First-principles data

With r2SCAN+U, we obtain for Y11W12SbO48 (Cm) a mass density of 7.15 g/cm3 and an energy relative to competing phases of 85 meV per atom.
Calculations on La2SiCl2 (P-3m1) with r2SCAN+rVV10 yield a calculated energy gap of 0.6 eV.
With r2SCAN, we obtain for LaMn4Si2 (Cmmm) a largest atomic magnetic moment of 3.75 μ_B, a magnetic polarization J of 0.00 T and an abs((N_↑ − N_↓)/(N_↑ + N_↓)) at E_F of 0.00 %.
With r2SCAN, we obtain for Ba2SrZn3O6 (C2) an average electronic part of the relative permittivity of 3.807 and a static refractive index n(0) averaged over directions of 1.951.
With PBEsol+DMFT, we obtain for strontium nickelate (R-3m) a maximum long-time d-shell magnetic moment in the paramagnetic phase of 0.091 μ_B, a largest unscreened (instantaneous) d-shell local moment of 1.209 μ_B and a mass enhancement factor of 1.082.
With r2SCAN+rVV10, we obtain for Zn3O2(CO3) (C2) (ISPIN = 1) a cell volume per atom of 10 Å³/atom.
Calculations on Cs2AgCo3F12 (C2/m) with r2SCAN+U yield a cell volume per atom of 16 Å³/atom.
With r2SCAN+rVV10 on a learned potential's paths, we obtain for oxygen vacancy diffusion in α-plumbous oxide (P4/nmm) (ion charge: -2, path: the easiest) a migration energy ΔE_m of 0.44 eV.
With r2SCAN, we obtain for TiNb3N4 (Pm-3m) (remark: metallic, and in good metals electrons carry most of the heat) a B/G ratio of 2.16, a longitudinal sound velocity v_L of 8.24 km s⁻¹, a transverse speed of sound of 4.41 km s⁻¹, a Debye velocity of 4.92 km s⁻¹, a Debye temperature θ_D of 670 K and a lower limit of lattice thermal conductivity of 2.0 W/(m K).
Calculations on rock-salt ScN (Fm-3m) with r2SCAN yield a ⟨V_Bader⟩(Sc) of 8.7 Å³ and a ⟨V_Bader⟩(N) of 14.1 Å³.
Calculations on Rb4Np3PuO12 (Fmmm) with r2SCAN yield an effective electron mass in the a direction of 2.4 m_e, an electron effective mass m_e* along the c direction of 9.7 m_e and an electron mass parallel to the b-axis of 11 m_e.
With LDA, we obtain for Ca2NI (P6_3/mmc) ((10-10) plane strained biaxially by +3%) a cell volume per atom of 22 Å³/atom.
With r2SCAN, we obtain for La2Ni4CuGe3 (P-4m2) an unscreened Drude plasma energy of 3.89 eV, a lowest of the three principal unscreened plasma energies of 2.98 eV, a lowest plasmon frequency of 14.47 eV, a LSPR quality factor −ε′/ε″ (λ = 633 nm) of 0.19, a solar absorptance of an opaque sample of 43 % and a light transmittance τ_v of a 10 nm layer of 32 %.
With r2SCAN+rVV10, we obtain for BaSr2Zn2Si2 (R-3m) a Ba 5d partial density of states at the Fermi level per eV per Ba atom of 0.55, a Sr 4d partial density of states at the Fermi level per eV per Sr atom of 0.43, a Zn 3d partial density of states at the Fermi level per eV per Zn atom of 0.005 and a Si 3p partial density of states at the Fermi level per eV per Si atom of 0.13.
Calculations on CaTiPt2Ga2 (P-3m1) with r2SCAN yield a zz component of the Ca electric-field-gradient tensor in its principal axis system of -2.24 ×10²¹ V/m², an EFG asymmetry parameter η at the Ca site of 0.00, a Ca NQCC (absolute value) of 2.21 MHz, a position of the highest-frequency peak in the calcium NQR spectrum of 0.474 MHz, a zz component of the Ti electric-field-gradient tensor in its principal axis system of 1.66 ×10²¹ V/m² and an EFG asymmetry parameter η at the Ti site of 0.00.
Calculations on Rh4Sn3Te (Pm) with r2SCAN yield a K_0 of 139 GPa.
Calculations on Pbcn Mo2C(101) on R-3m Ba2NF(0001) with r2SCAN+rVV10 with HSE06 band edges (remark: this method failed a lab check: a barrier's change between two metals on one substrate) yield a Schottky barrier Φ_n of 1.24 eV and a Schottky barrier Φ_p of 0.596 eV.
Calculations on Ba2Pd3PtSb4 (P-4m2) with r2SCAN yield a Ba 5d partial density of states at the Fermi level per eV per Ba atom of 0.48, a Pd 4d partial density of states at the Fermi level per eV per Pd atom of 0.31, a Pt 5d partial density of states at the Fermi level per eV per Pt atom of 0.49, a Sb 5s partial density of states at the Fermi level per eV per Sb atom of 0.050 and a Sb 5p partial density of states at the Fermi level per eV per Sb atom of 0.55.
With r2SCAN, we obtain for CaPd4Sb2 (P4_2/mnm) a formation enthalpy of -0.7 eV per atom.
With r2SCAN+U, we obtain for Ba2NdMoO6(1 -1 1) (P-1) (top layer O, then O and O) (remark: 4f moments left out) a magnetization integrated within the sphere around each topmost Mo atom of 0.43 μ_B.
With Boltzmann equation in r2SCAN, we obtain for ScRh3O6 (R3) (temperature: 300, grain: 2) an average κ_L at 300 K (BTE, r2SCAN) of 28.58 W/(m K), a smallest eigenvalue of the κ_L tensor at 300 K (r2SCAN-BTE) of 27.87 W/(m K), an anisotropy factor κ_lat(max)/κ_lat(min) at T = 300 K from the BTE with the r2SCAN meta-GGA of 1.08, an average relative linewidth ⟨Γ/ω⟩ at 300 K from the r2SCAN phonon Boltzmann equation of 0.70 %, an off-diagonal share of the lattice thermal conductivity at 300 K from r2SCAN Boltzmann transport of 0.55 % and a direction-averaged κ_L (r2SCAN, phonon BTE, 300 K, grain size 2 nm) of 1.60 W/(m K).
With HSE06, we obtain for a gallium-on-niobium antisite defect in gallium orthoniobate (C2/m) a (−1/−2) defect level above the top of the valence band of 2.41 eV and a (−1/−2) defect level below the bottom of the conduction band of 2.71 eV.
With TASK, we obtain for Cs3YTe3 (C2/m) a calculated E_g,dir^TASK − E_g,fund^TASK of 0.01 eV.
With GFN1-xTB (tight binding), we obtain for Al4NAs2P (P3m1) a minimum optical phonon frequency ω_min at the Γ point (imaginary modes negative) of 34.29 cm-1.
Calculations on Sr2Pd6Sb (C2/m) with r2SCAN yield a resistivity–mean free path product along the worst axis of 23.0 ×10⁻¹⁶ Ω m².
Calculations on PbLa2F8 (C2/m) with r2SCAN yield a calculated energy gap of 5.9 eV.
Calculations on a vacant sulfur site in silver orthothiophosphate (Pmn2_1) (on the 4b lattice site at 0.22, 0.66, 0.57) with r2SCAN with HSE06 band edges (remark: further charges may be stable) yield a zero-phonon line energy E_ZPL for capture of an electron by the defect with charge +1 of 1.82 eV, a relaxation energy for electron capture in charge state +1 of 0.90 eV, an average phonon energy ⟨ħω⟩ for electron trapping at a defect of charge +1 of 31 meV, a classical electron capture barrier for charge state +1 of 0.23 eV, a PL band maximum ħω_max for radiative capture of a CBM electron in charge state +1 of 0.92 eV and a photoluminescence linewidth at 300 K for recombination of a conduction-band electron with the defect in charge state +1 of 0.54 eV.
Calculations on LiPaAsN (P4/nmm) with r2SCAN with spin–orbit coupling yield a spin splitting ΔE_VB of 0.00 meV, a valence-band spin-splitting coefficient α of 0.00 eV Å, a conduction-band spin splitting of 0.00 meV and a spin-splitting coefficient α for conduction electrons of 0.00 eV Å.
Calculations on SnIrO4 (Cmmm) with r2SCAN yield a mass density of 9.05 g/cm3, an energy relative to competing phases of 93 meV per atom and a density of states at the Fermi level of 0.15 per eV per atom.
Calculations on NbMoNiAl (F-43m) with PBEsol yield a formation enthalpy of -0.1 eV per atom.
With r2SCAN+U, we obtain for NaTlNpCl6 (P-31c) an average net Bader charge per Na atom of 0.89 e, an average net Bader charge per Tl atom of 0.81 e, an average net Bader charge per Np atom of 2.37 e and an average net Bader charge per Cl atom of -0.68 e.
With r2SCAN with spin–orbit coupling, we obtain for HfFeNi4 (F-43m) a m_L(Hf) with spins along the a direction of -0.014 μ_B, a m_L(Fe) with spins along the a direction of 0.077 μ_B and a m_L(Ni) with spins along the a direction of 0.027 μ_B.